First-principles data

Sc5O6 in C2/m / DFT-r2SCAN (remark: metallic, and in good metals electrons carry most of the heat) / κ_e (Wiedemann–Franz, 300 K): 34 W/m-K / Pugh's ratio B/G: 1.57 / v_l: 8.57 km s⁻¹ / transverse acoustic velocity: 5.03 km s⁻¹ / mean sound velocity v_m: 5.57 km s⁻¹ / θ_Debye: 734 K / minimum lattice thermal conductivity: 2.0 W/m-K
YZrZn2 in P4/mmm / DFT-r2SCAN (remark: metallic, and in good metals electrons carry most of the heat) / κ_e (Wiedemann–Franz, 300 K): 13 W/m-K / θ_Debye: 303 K / minimum lattice thermal conductivity: 0.72 W/m-K
ScFe2 in Fd-3m / DFT-r2SCAN (remark: metallic, and in good metals electrons carry most of the heat) / electronic thermal conductivity at 300 K from the Wiedemann–Franz law (PBEsol): 35 W/m-K / Pugh's ratio B/G: 1.73 / v_l: 5.79 km s⁻¹ / transverse acoustic velocity: 3.31 km s⁻¹ / mean sound velocity v_m: 3.68 km s⁻¹ / θ_Debye: 448 K / minimum lattice thermal conductivity: 1.2 W/m-K
BaMg5Sn2 in Immm / DFT-r2SCAN (remark: metallic, and in good metals electrons carry most of the heat) / κ_e (Wiedemann–Franz, 300 K): 10 W/m-K / Pugh's ratio B/G: 1.29 / v_l: 4.63 km s⁻¹ / transverse acoustic velocity: 2.86 km s⁻¹ / mean sound velocity v_m: 3.15 km s⁻¹ / θ_Debye: 311 K / minimum lattice thermal conductivity: 0.63 W/m-K
LaPtSi2 in Cmcm / DFT-r2SCAN (remark: metallic, and in good metals electrons carry most of the heat) / κ_e (Wiedemann–Franz, 300 K): 38 W/m-K / Pugh's ratio B/G: 1.92 / v_l: 5.06 km s⁻¹ / transverse acoustic velocity: 2.81 km s⁻¹ / mean sound velocity v_m: 3.13 km s⁻¹ / θ_Debye: 345 K / minimum lattice thermal conductivity: 0.81 W/m-K
Sc6C2O2N in C2/m / DFT-r2SCAN (remark: metallic, and in good metals electrons carry most of the heat) / electronic thermal conductivity at 300 K from the Wiedemann–Franz law (PBEsol): 38 W/m-K / Pugh's ratio B/G: 1.35 / v_l: 8.77 km s⁻¹ / transverse acoustic velocity: 5.35 km s⁻¹ / mean sound velocity v_m: 5.91 km s⁻¹ / θ_Debye: 748 K / minimum lattice thermal conductivity: 2.0 W/m-K
Zr4SnC2Se in P-6m2 / DFT-r2SCAN (remark: metallic, and in good metals electrons carry most of the heat) / κ_e (Wiedemann–Franz, 300 K): 25 W/m-K / Pugh's ratio B/G: 1.50 / v_l: 6.22 km s⁻¹ / transverse acoustic velocity: 3.69 km s⁻¹ / mean sound velocity v_m: 4.09 km s⁻¹ / θ_Debye: 471 K / minimum lattice thermal conductivity: 1.1 W/m-K
Nb2MoRu in Fm-3m / DFT-r2SCAN (remark: metallic, and in good metals electrons carry most of the heat) / κ_e (Wiedemann–Franz, 300 K): 64 W/m-K / Pugh's ratio B/G: 2.23 / v_l: 6.26 km s⁻¹ / transverse acoustic velocity: 3.32 km s⁻¹ / mean sound velocity v_m: 3.71 km s⁻¹ / θ_Debye: 436 K / minimum lattice thermal conductivity: 1.1 W/m-K
CaPdAu in Imma / DFT-r2SCAN (remark: metallic, and in good metals electrons carry most of the heat) / κ_e (Wiedemann–Franz, 300 K): 67 W/m-K / Pugh's ratio B/G: 2.57 / v_l: 4.00 km s⁻¹ / transverse acoustic velocity: 2.02 km s⁻¹ / mean sound velocity v_m: 2.27 km s⁻¹ / θ_Debye: 249 K / minimum lattice thermal conductivity: 0.61 W/m-K
Sr2CuO4 in I4/mmm / DFT-r2SCAN (remark: metallic, and in good metals electrons carry most of the heat) / κ_e (Wiedemann–Franz, 300 K): 23 W/m-K / Pugh's ratio B/G: 1.81 / v_l: 6.16 km s⁻¹ / transverse acoustic velocity: 3.48 km s⁻¹ / mean sound velocity v_m: 3.87 km s⁻¹ / θ_Debye: 490 K / minimum lattice thermal conductivity: 1.3 W/m-K
InZr3N2 in P63/mmc / DFT-r2SCAN (remark: metallic, and in good metals electrons carry most of the heat) / κ_e (Wiedemann–Franz, 300 K): 8.2 W/m-K / Pugh's ratio B/G: 1.64 / v_l: 6.45 km s⁻¹ / transverse acoustic velocity: 3.74 km s⁻¹ / mean sound velocity v_m: 4.15 km s⁻¹ / θ_Debye: 495 K / minimum lattice thermal conductivity: 1.2 W/m-K
CaSc2Pt3 in P4/mmm / DFT-r2SCAN (remark: metallic, and in good metals electrons carry most of the heat) / electronic thermal conductivity at 300 K from the Wiedemann–Franz law (PBEsol): 79 W/m-K / Pugh's ratio B/G: 2.75 / v_l: 3.96 km s⁻¹ / transverse acoustic velocity: 1.96 km s⁻¹ / mean sound velocity v_m: 2.20 km s⁻¹ / θ_Debye: 246 K / minimum lattice thermal conductivity: 0.62 W/m-K
TaV5Rh2 in P-4m2 / DFT-r2SCAN (remark: metallic, and in good metals electrons carry most of the heat) / electronic thermal conductivity at 300 K from the Wiedemann–Franz law (PBEsol): 22 W/m-K / Pugh's ratio B/G: 2.06 / v_l: 6.35 km s⁻¹ / transverse acoustic velocity: 3.45 km s⁻¹ / mean sound velocity v_m: 3.84 km s⁻¹ / θ_Debye: 475 K / minimum lattice thermal conductivity: 1.3 W/m-K
Sc2NbB6 in P6/mmm / DFT-r2SCAN (remark: metallic, and in good metals electrons carry most of the heat) / κ_e (Wiedemann–Franz, 300 K): 83 W/m-K / Pugh's ratio B/G: 0.96 / v_l: 10.7 km s⁻¹ / transverse acoustic velocity: 7.09 km s⁻¹ / mean sound velocity v_m: 7.76 km s⁻¹ / θ_Debye: 1087 K / minimum lattice thermal conductivity: 3.1 W/m-K
YAu2Al2 in I4/mmm / DFT-r2SCAN (remark: metallic, and in good metals electrons carry most of the heat) / κ_e (Wiedemann–Franz, 300 K): 46 W/m-K / Pugh's ratio B/G: 3.33 / v_l: 4.17 km s⁻¹ / transverse acoustic velocity: 1.93 km s⁻¹ / mean sound velocity v_m: 2.18 km s⁻¹ / θ_Debye: 240 K / minimum lattice thermal conductivity: 0.61 W/m-K
fluorite-type lutetium dihydride / DFT-r2SCAN (remark: metallic, and in good metals electrons carry most of the heat) / κ_e (Wiedemann–Franz, 300 K): 54 W/m-K / Pugh's ratio B/G: 1.45 / v_l: 4.45 km s⁻¹ / transverse acoustic velocity: 2.67 km s⁻¹ / mean sound velocity v_m: 2.95 km s⁻¹ / θ_Debye: 403 K / minimum lattice thermal conductivity: 1.1 W/m-K; vs lab value: Debye temperature 361 K
In3Se in R-3m / r²SCAN+rVV10 (remark: metallic, and in good metals electrons carry most of the heat) / electronic part of the thermal conductivity (WF law, r2SCAN, 300 K): 25 W/m-K / Pugh's ratio B/G: 2.14 / v_l: 3.21 km s⁻¹ / transverse acoustic velocity: 1.72 km s⁻¹ / mean sound velocity v_m: 1.92 km s⁻¹ / θ_Debye: 193 K / minimum lattice thermal conductivity: 0.42 W/m-K
ScZrPd4Ga2 in P-6m2 / DFT-r2SCAN (remark: metallic, and in good metals electrons carry most of the heat) / κ_e (Wiedemann–Franz, 300 K): 22 W/m-K / Pugh's ratio B/G: 3.43 / v_l: 4.86 km s⁻¹ / transverse acoustic velocity: 2.23 km s⁻¹ / mean sound velocity v_m: 2.51 km s⁻¹ / θ_Debye: 290 K / minimum lattice thermal conductivity: 0.78 W/m-K
ScRu6P4 in P-6m2 / DFT-r2SCAN (remark: metallic, and in good metals electrons carry most of the heat) / κ_e (Wiedemann–Franz, 300 K): 15 W/m-K / Pugh's ratio B/G: 2.32 / v_l: 6.84 km s⁻¹ / transverse acoustic velocity: 3.58 km s⁻¹ / mean sound velocity v_m: 4.01 km s⁻¹ / θ_Debye: 499 K / minimum lattice thermal conductivity: 1.4 W/m-K
Mg4Ir7As6 in Im-3m / DFT-r2SCAN (remark: metallic, and in good metals electrons carry most of the heat) / κ_e (Wiedemann–Franz, 300 K): 7.4 W/m-K / Pugh's ratio B/G: 2.43 / v_l: 4.78 km s⁻¹ / transverse acoustic velocity: 2.46 km s⁻¹ / mean sound velocity v_m: 2.76 km s⁻¹ / θ_Debye: 328 K / minimum lattice thermal conductivity: 0.86 W/m-K
NbNi2Zn in P4/mmm / DFT-r2SCAN (remark: metallic, and in good metals electrons carry most of the heat) / κ_e (Wiedemann–Franz, 300 K): 59 W/m-K / Pugh's ratio B/G: 2.52 / v_l: 5.66 km s⁻¹ / transverse acoustic velocity: 2.88 km s⁻¹ / mean sound velocity v_m: 3.23 km s⁻¹ / θ_Debye: 411 K / minimum lattice thermal conductivity: 1.2 W/m-K
V3Ni in Pm-3n / DFT-r2SCAN (remark: metallic, and in good metals electrons carry most of the heat) / κ_e (Wiedemann–Franz, 300 K): 7.0 W/m-K / Pugh's ratio B/G: 1.93 / v_l: 6.98 km s⁻¹ / transverse acoustic velocity: 3.86 km s⁻¹ / mean sound velocity v_m: 4.30 km s⁻¹ / θ_Debye: 552 K / minimum lattice thermal conductivity: 1.5 W/m-K
HfTaN in P3m1 / DFT-r2SCAN (remark: metallic, and in good metals electrons carry most of the heat) / κ_e (Wiedemann–Franz, 300 K): 36 W/m-K / Pugh's ratio B/G: 1.79 / v_l: 5.43 km s⁻¹ / transverse acoustic velocity: 3.07 km s⁻¹ / mean sound velocity v_m: 3.42 km s⁻¹ / θ_Debye: 420 K / minimum lattice thermal conductivity: 1.1 W/m-K
CaRh3B2 in P6/mmm, at 300 kelvin / DFT-r2SCAN (remark: metallic, and in good metals electrons carry most of the heat; the lattice part leaves out scattering by electrons, so may be too high) / κ_e (Wiedemann–Franz, 300 K): 78 W/m-K / phonon thermal conductivity: 17 W/m-K / lattice thermal conductivity κ_l in the absence of isotopic disorder: 18 W/m-K / phonon thermal conductivity κ_ph in grains of size 100 nm: 12 W/m-K / phonon thermal diffusivity: 6.4 mm²/s / isochoric heat capacity Cv: 2.69 MJ/(m³ K) / mode-heat-capacity-weighted average anharmonic linewidth as a percentage of frequency: 1.5
Y3PtZn2 in P-3m1 / DFT-r2SCAN (remark: metallic, and in good metals electrons carry most of the heat) / κ_e (Wiedemann–Franz, 300 K): 18 W/m-K / Pugh's ratio B/G: 2.12 / v_l: 4.24 km s⁻¹ / transverse acoustic velocity: 2.28 km s⁻¹ / mean sound velocity v_m: 2.55 km s⁻¹ / θ_Debye: 271 K / minimum lattice thermal conductivity: 0.62 W/m-K
manganese distannide in I4/mcm / DFT-r2SCAN (remark: metallic, and in good metals electrons carry most of the heat) / electronic thermal conductivity at 300 K from the Wiedemann–Franz law (PBEsol): 13 W/m-K / Pugh's ratio B/G: 1.37 / v_l: 3.79 km s⁻¹ / transverse acoustic velocity: 2.31 km s⁻¹ / mean sound velocity v_m: 2.55 km s⁻¹ / θ_Debye: 275 K / minimum lattice thermal conductivity: 0.61 W/m-K
ZrTiAs in I4/mmm / DFT-r2SCAN (remark: metallic, and in good metals electrons carry most of the heat) / κ_e (Wiedemann–Franz, 300 K): 36 W/m-K / Pugh's ratio B/G: 1.88 / v_l: 6.08 km s⁻¹ / transverse acoustic velocity: 3.40 km s⁻¹ / mean sound velocity v_m: 3.78 km s⁻¹ / θ_Debye: 432 K / minimum lattice thermal conductivity: 1.1 W/m-K
LaAgIn3 in I4mm / DFT-r2SCAN (remark: metallic, and in good metals electrons carry most of the heat) / κ_e (Wiedemann–Franz, 300 K): 28 W/m-K / Pugh's ratio B/G: 2.24 / v_l: 3.69 km s⁻¹ / transverse acoustic velocity: 1.96 km s⁻¹ / mean sound velocity v_m: 2.19 km s⁻¹ / θ_Debye: 221 K / minimum lattice thermal conductivity: 0.49 W/m-K